Simulation summary

When AgMn2InTe4 [I-42m] is calculated with MS0, the conventional cell volume is 513.3 Å³ and the number of atoms in the cell is 16.
When Sc2CrS4 [C2/m] is calculated with PBEsol, the conventional cell volume (Z = 2) is 251.7 Å³.
When Ba2ZnSn [Fm-3m] is calculated with r2SCAN, the conventional cell volume (16 atoms) is 587.7 Å³.
When MgCN2 [R-3m] is calculated with OFR2, the conventional cell volume (hexagonal axes) is 128.9 Å³ and the number of atoms in the cell is 12.